Simulation summary

According to PBE, Bi2La4O3 [P-6m2] has a cell volume V of 234.0 Å³, a number of formula units Z of 1 and a volume per atom of 26.00 Å³.
According to PET-OMat-S (machine-learned potential), AuIn2 [Fm-3m] has a cell volume V (12 atoms) of 293.7 Å³ and a volume per atom of 24.47 Å³.
At the PBE+D3(BJ) level, Zn2STe [P3m1] shows a cell volume V of 94.87 Å³, a number of formula units Z of 1 and a volume per atom of 23.72 Å³.
According to GFN1-xTB (tight binding), PbSi4C7 [P-6] has a cell volume V (Z = 1) of 175.1 Å³.
At the r²SCAN level, Al16Fe7Ti6 [Fm-3m] shows a cell volume V of 1667 Å³ and a number of atoms in the cell of 116.
According to PET-OMat-S (machine-learned potential), AlIn2N3 [P-3m1] has a cell volume V (Z = 1) of 68.95 Å³.
At the PET-OMAD-S (machine-learned potential) level, RhAgCs2Cl6 [P-3m1] shows a cell volume V (10 atoms) of 284.0 Å³.
At the PBEsol level, Be3CdSe3Te [R3m] shows a cell volume V (hexagonal axes) of 498.3 Å³ and a number of formula units Z of 3.
According to r²SCAN, GaHg3Mg4 [P4/mmm] has a cell volume V (8 atoms) of 161.0 Å³ and a volume per atom of 20.12 Å³.
According to MACE-MPA-0 (machine-learned potential), AgLiY2Sr2Se6 [Amm2] has a cell volume V of 618.3 Å³ and a number of atoms in the cell of 24.
According to HSE06+D3(BJ), C6H6ClNO [P21] has a cell volume V (30 atoms) of 313.1 Å³.
At the r2SCAN+rVV10 level, SbCl2F5 [P-1] shows a cell volume V (8 atoms) of 155.8 Å³.
At the r2SCAN+rVV10 level, SmI2Br [C2/m] shows a cell volume V (16 atoms) of 681.6 Å³.
At the LDA level, hexagonal close-packed nickel shows a cell volume V (2 atoms) of 20.12 Å³.
According to HSE06, Ti5HfO12 [Cmmm] has a cell volume V of 384.1 Å³ and a number of formula units Z of 2.
At the r²SCAN level, FeAgSe2 [Pmc2_1] shows a cell volume V (8 atoms) of 192.0 Å³.
At the r²SCAN level, VZr2HfN4 [P2/m] shows a cell volume V of 90.90 Å³ and a number of formula units Z of 1.
At the PBEsol level, HgAg2SiTeSe3 [Pmn2_1] shows a cell volume V of 419.8 Å³ and a number of atoms in the cell of 16.
At the HSE06 level, Ta3W2Nb [Cmm2] shows a cell volume V of 206.3 Å³ and a number of formula units Z of 2.
At the PBEsol level, Pd6CuAg2Zn3 [P-1] shows a cell volume V (Z = 1) of 172.2 Å³ and a volume per atom of 14.35 Å³.
According to r2SCANh, LiSbO3 [R-3c] has a cell volume V (hexagonal axes, Z = 6) of 307.7 Å³.
According to LDA, BaFCl [F-43m] has a cell volume V of 303.5 Å³, a number of formula units Z of 4 and a volume per atom of 25.29 Å³.
According to PET-OMat-S (machine-learned potential), AlCr2Ta2C3 [P6_3/mmc] has a cell volume V of 184.7 Å³ and a number of formula units Z of 2.
According to r²SCAN, Cu4NiHo [Cmmm] has a cell volume V (Z = 2) of 168.4 Å³.